First-principles data

(11-20) rhombohedral GdCuO2 surface [R-3m], 7.2 Å slab | DFT (PBEsol) | avg. NN distance rNN: 1.886 Å | extent of the slab's atomic coordinates along the surface normal: 5.190 Å | shortest interatomic distance: 1.778 Å
tetragonal ZrMnPt2 [I-4m2], magnetic moments in a 120° spiral | DFT (PBEsol) | avg. NN distance rNN: 2.765 Å
trigonal Cs2CeBr6 [P-3m1], fixed Cs2CeCl6 cell | HSE06 hybrid DFT | avg. NN distance rNN: 2.960 Å | avg. 1NN shell distance (Br site): 2.735 Å
cubic RuH3 [Pm-3m], fixed FeH3 cell | r2SCAN meta-GGA | avg. NN distance rNN: 1.840 Å | average Ru-site bond length (12 nearest neighbors): 1.840 Å